First-principles data

compound	symmetry	functional	result
HgCd7S6Se2	Cm	GGA-PBE	conventional cell volume 865.0 Å³; number of atoms in the cell 32
Ba4Mo3O10	I4/mmm	r²SCAN	conventional cell volume 486.9 Å³; number of formula units Z 2
PbHgS2	I4/mcm	DFT-LDA	conventional cell volume (Z = 4) 345.2 Å³
trigonal SrMgO2	P3121	r²SCAN	conventional cell volume 183.6 Å³; number of formula units Z 3